{"formula": "MgPt2Si", "sg": "I4/mmm", "xc": "r2SCAN", "computed band gap [eV]": 0.00}
{"formula": "Ti2CuGe", "sg": "P4/mmm", "case": "-0.5% biaxial strain in the (001) plane", "xc": "PBEsol", "lowest optical phonon at the zone centre (negative if imaginary) [cm⁻¹]": 125.6}
{"formula": "triclinic InSeO3H", "sg": "P-1, #2", "xc": "optB86b-vdW", "remark": "doubtful: it includes the strain energy of another functional's geometry", "energy of formation [eV per atom]": -0.86}
{"formula": "tetragonal Y4SnGe2", "sg": "I-42d, #122", "xc": "r2SCAN", "states at Fermi level with spin-orbit coupling [per eV per atom]": 0.08}
{"formula": "Pt6Ga8Ge", "sg": "R-3", "xc": "r2SCAN", "computed band gap with spin-orbit coupling [eV]": 0.00}
{"formula": "TiFe", "sg": "Pm-3m", "xc": "r2SCAN", "plasma energy [eV]": 3.7, "root mean square Fermi speed [×10⁶ m/s]": 0.60, "coupling weighted logarithmic mean phonon energy [meV]": 29, "coupling weighted root mean square phonon energy [meV]": 32, "lambda times mean square phonon energy [meV²]": 100, "phonon energy below which half of lambda lies [meV]": 31}
{"formula": "hexagonal BaCdPb", "sg": "P63/mmc, #194", "xc": "PET-OMAD-S (machine-learned potential)", "remark": "doubtful: it relaxed to a cell whose proportions differ from the given one's by over 8%", "lowest optical phonon at the zone centre (negative if imaginary) [cm⁻¹]": -52.00}
{"formula": "tetragonal Pt5ZnBi", "sg": "P4/mmm, #123", "xc": "r2SCAN", "states at the Fermi level per eV per atom of its element (Pt 5d)": 0.51, "states at the Fermi level per eV per atom of its element (Zn 3d)": 0.009, "states at the Fermi level per eV per atom of its element (Bi 6s)": 0.025, "states at the Fermi level per eV per atom of its element (Bi 6p)": 0.29}